Calculations on Ga2AlAs3 [P3m1] (at a pressure of 4 GPa) with r2SCAN yield a change in cell volume of -4.723 %.

With r2SCAN, we obtain for CuAu-ordered GaAlN2 (at a pressure of 3 GPa) a change in cell volume of -1.422 %.